Simulation summary

## Br₂GdPY in P3m1
r2SCAN+rVV10 results
average Gd Bader charge: 1.69 e
average Y Bader charge: 1.82 e
average P Bader charge: -2.01 e
average Br Bader charge: -0.75 e

## Y8Bi3SbTe4 in R-3m
r2SCAN+rVV10 results
average Y Bader charge: 1.68 e
average Bi Bader charge: -1.79 e
average Sb Bader charge: -1.91 e
average Te Bader charge: -1.54 e

## MgP₂Sr₂ in Ibam
r2SCAN+rVV10 results
average Sr Bader charge: 1.42 e
average Mg Bader charge: 1.58 e
average P Bader charge: -2.21 e

## F₇Fr₃Nb in Cm
r2SCAN results
average Fr Bader charge: 0.94 e
average Nb Bader charge: 2.71 e
average F Bader charge: -0.79 e

## AlHfIrZn in F4̄3m
r2SCAN results
average Hf Bader charge: 1.59 e
average Ir Bader charge: -2.99 e
average Zn Bader charge: -0.25 e
average Al Bader charge: 1.65 e

## BMg₂Pt₅ in I4mm
r2SCAN results
average Mg Bader charge: 1.65 e
average Pt Bader charge: -0.78 e
average B Bader charge: 0.58 e

## Rb₃S₆ScU₂ in C2/m
r2SCAN+rVV10 results
average Rb Bader charge: 0.79 e
average Sc Bader charge: 1.86 e
average U Bader charge: 1.94 e
average S Bader charge: -1.35 e

## La2Ni3Ga2 in Cmcm
r2SCAN results
average La Bader charge: 1.34 e
average Ni Bader charge: -0.77 e
average Ga Bader charge: -0.18 e

## Cu₆La₂Y in P6/mmm
r2SCAN results
average La Bader charge: 1.41 e
average Y Bader charge: 1.69 e
average Cu Bader charge: -0.75 e

## NpPuRb₂Se₄ in P2/m
r2SCAN+rVV10 results
average Rb Bader charge: 0.79 e
average Np Bader charge: 1.81 e
average Pu Bader charge: 1.73 e
average Se Bader charge: -1.28 e

## Mo2GaB in P63/mmc
r2SCAN results
average Mo Bader charge: 0.63 e
average Ga Bader charge: -0.25 e
average B Bader charge: -1.01 e

## Cu₄Lu₃Si₄ in Immm
r2SCAN results
average Lu Bader charge: 1.61 e
average Cu Bader charge: -0.35 e
average Si Bader charge: -0.86 e